DFT results

We ran r²SCAN on CuCoS2 (R-3m) and found that its gap slope with pressure is -13.3 meV/GPa, its theoretical gap slope with log volume is 1.37 eV, its theoretical least direct gap slope with log volume is 0.00 eV and its hydrostatic bulk modulus is 103 GPa.

When Heusler Fe$_2$VAl is calculated with r²SCAN, the gap slope with pressure is -4.0 meV/GPa, the theoretical gap slope with log volume is 0.96 eV, the theoretical least direct gap slope with log volume is 0.83 eV and the hydrostatic bulk modulus is 239 GPa.

When CaIrF6 (R-3) is calculated with r²SCAN, the gap slope with pressure is -4.5 meV/GPa, the theoretical gap slope with log volume is 0.05 eV, the theoretical least direct gap slope with log volume is 0.25 eV, the log moment slope with log volume is 0.01 and the hydrostatic bulk modulus is 12.1 GPa.

When CaCu$_2$F$_6$ (calcium copper fluoride) (C2/m) is calculated with r²SCAN, the gap slope with pressure is -26.6 meV/GPa, the theoretical gap slope with log volume is 1.39 eV, the theoretical least direct gap slope with log volume is 1.24 eV, the log moment slope with log volume is -0.04 and the hydrostatic bulk modulus is 52.2 GPa.

We ran r²SCAN on Tb3NS3 (Pnma) (remark: 4f levels left out) and found that its gap slope with pressure is -65.9 meV/GPa, its theoretical gap slope with log volume is 4.72 eV, its theoretical least direct gap slope with log volume is 4.72 eV and its hydrostatic bulk modulus is 71.6 GPa.

We ran r²SCAN on Ca5Al6O14 (Cmc21) and found that its gap slope with pressure is 37.8 meV/GPa, its theoretical gap slope with log volume is -4.24 eV, its theoretical least direct gap slope with log volume is -4.10 eV and its hydrostatic bulk modulus is 112 GPa.

When CsBiCl14 (P1) is calculated with r²SCAN+rVV10, the gap slope with pressure is -72.1 meV/GPa, the theoretical gap slope with log volume is 0.57 eV, the theoretical least direct gap slope with log volume is 0.32 eV and the hydrostatic bulk modulus is 7.9 GPa.

When Ag$_2$SnSe$_3$ (silver tin selenide) (Cmc2$_1$) is calculated with r²SCAN+rVV10, the gap slope with pressure is 11.4 meV/GPa, the theoretical gap slope with log volume is -0.55 eV, the theoretical least direct gap slope with log volume is -0.55 eV and the hydrostatic bulk modulus is 48.6 GPa.

When V2O2(CN2) (P-3m1) is calculated with r²SCAN, the gap slope with pressure is -11.0 meV/GPa, the theoretical gap slope with log volume is 1.95 eV, the theoretical least direct gap slope with log volume is 0.44 eV, the log moment slope with log volume is 0.18 and the hydrostatic bulk modulus is 177 GPa.

When LaAlSe$_2$ (lanthanum aluminum selenide) (Pm) is calculated with r²SCAN, the gap slope with pressure is -20.9 meV/GPa, the theoretical gap slope with log volume is 1.27 eV, the theoretical least direct gap slope with log volume is 0.05 eV and the hydrostatic bulk modulus is 60.9 GPa.

We ran r²SCAN+U on Fe$_4$OF$_6$ (C2/c) and found that its gap slope with pressure is 9.8 meV/GPa, its theoretical gap slope with log volume is -1.13 eV, its theoretical least direct gap slope with log volume is -1.19 eV, its log moment slope with log volume is 0.06 and its hydrostatic bulk modulus is 116 GPa.

We ran r²SCAN+U on Mg$_2$CrWO$_6$ (magnesium chromium tungsten oxide) (P1) and found that its gap slope with pressure is 1.8 meV/GPa, its theoretical gap slope with log volume is -0.35 eV, its theoretical least direct gap slope with log volume is -0.37 eV, its log moment slope with log volume is 0.23 and its hydrostatic bulk modulus is 195 GPa.

When Ti$_4$O$_3$F$_9$ (C2) is calculated with r²SCAN+U, the gap slope with pressure is 71.5 meV/GPa, the theoretical gap slope with log volume is -1.28 eV, the theoretical least direct gap slope with log volume is -0.75 eV, the log moment slope with log volume is -0.09 and the hydrostatic bulk modulus is 17.9 GPa.

When Ca$_3$Al$_3$N$_5$ (calcium aluminum nitride) (P$\bar{1}$) is calculated with r²SCAN, the gap slope with pressure is 47.4 meV/GPa, the theoretical gap slope with log volume is -5.69 eV, the theoretical least direct gap slope with log volume is -5.95 eV and the hydrostatic bulk modulus is 120 GPa.

We ran r²SCAN on Sr3Rh2O6 (R-3c) and found that its gap slope with pressure is 8.8 meV/GPa, its theoretical gap slope with log volume is -1.10 eV, its theoretical least direct gap slope with log volume is -1.17 eV and its hydrostatic bulk modulus is 126 GPa.

We ran r²SCAN+rVV10 on Sr$_3$PBr$_3$ (I4$_1$32) and found that its gap slope with pressure is -117 meV/GPa, its theoretical gap slope with log volume is 2.69 eV, its theoretical least direct gap slope with log volume is 2.26 eV and its hydrostatic bulk modulus is 23.0 GPa.

When CoF$_3$ (cobalt fluoride) (I4/mcm) is calculated with r²SCAN+U, the gap slope with pressure is 7.1 meV/GPa, the theoretical gap slope with log volume is -0.78 eV, the theoretical least direct gap slope with log volume is -0.76 eV, the log moment slope with log volume is 0.14 and the hydrostatic bulk modulus is 109 GPa.

We ran r²SCAN+rVV10 on C$_9$H$_{14}$Br$_5$Cu$_2$N (P$\bar{1}$) and found that its gap slope with pressure is -80.9 meV/GPa, its theoretical gap slope with log volume is 1.01 eV, its theoretical least direct gap slope with log volume is 0.82 eV, its log moment slope with log volume is 0.35 and its hydrostatic bulk modulus is 12.5 GPa.

We ran r²SCAN+rVV10 on CuH$_{10}$C$_{10}$P$_2$O$_2$I (C2) and found that its gap slope with pressure is -79.7 meV/GPa, its theoretical gap slope with log volume is 0.92 eV, its theoretical least direct gap slope with log volume is 1.32 eV and its hydrostatic bulk modulus is 11.6 GPa.